Mn₂CoZn in No. 99 was studied in r2SCAN, where its unit-cell volume (Z = 1) equals 53.82 Å³. Li7VAs4 in C2/c was studied in PBE, where its unit-cell volume (48 atoms) equals 863.5 Å³ and its volume per atom equals 17.99 Å³. ZrC₂N₄ in No. 29 was studied in r²SCAN+rVV10, where its unit-cell volume equals 265.7 Å³ and its number of atoms in the cell equals 28. Within r²SCAN+U+rVV10, W₂HI₂Br₃ in No. 40 is found to have a unit-cell volume of 1032 Å³ and a number of atoms in the cell of 32. Within rVV10, AuGaSeS in No. 5 is found to have a unit-cell volume (Z = 4) of 411.3 Å³ and a volume per atom of 25.71 Å³. Within r²SCAN+rVV10, Tl₃YPu₂Se₆ in No. 12 is found to have a unit-cell volume of 706.6 Å³ and a number of atoms in the cell of 24. ordered Sn₀.₅Ge₀.₅In₂Se₄ in No. 160 was studied in PBEsol, where its unit-cell volume (hexagonal axes) equals 1144 Å³, its number of atoms in the cell equals 42 and its volume per atom equals 27.23 Å³. Sn3GeC2Pb2 in R3m was studied in PBEsol, where its unit-cell volume (hexagonal axes) equals 555.0 Å³ and its number of atoms in the cell equals 24. PbMn2Br6 in C2/m was studied in r²SCAN+U+rVV10, where its unit-cell volume equals 538.4 Å³, its number of formula units Z equals 2 and its volume per atom equals 29.91 Å³. Within r2SCAN, Cu₂Mo₄O₁₃ in No. 2 is found to have a unit-cell volume of 529.3 Å³, a number of formula units Z of 2 and a volume per atom of 13.93 Å³. Ba₂HfTiO₆ in No. 25 was studied in LDA, where its unit-cell volume equals 133.0 Å³ and its number of formula units Z equals 1. Rh₂MnAl in No. 123 was studied in MACE-MPA-0 (machine-learned potential), where its unit-cell volume equals 55.63 Å³, its number of formula units Z equals 1 and its volume per atom equals 13.91 Å³. La2Cu2SnGe in P-6m2 was studied in r2SCAN, where its unit-cell volume equals 141.9 Å³, its number of formula units Z equals 1 and its volume per atom equals 23.65 Å³. Within PET-OMat-S+D3(BJ) (machine-learned potential), HfPtS₄ in No. 12 is found to have a unit-cell volume (Z = 2) of 236.2 Å³ and a volume per atom of 19.68 Å³. ordered Ni₂Si₀.₅Ge₀.₅ in No. 31 was studied in r2SCAN, where its unit-cell volume (12 atoms) equals 133.7 Å³. Ti₂Se in No. 194 was studied in r2SCAN, where its unit-cell volume equals 105.2 Å³ and its number of formula units Z equals 2.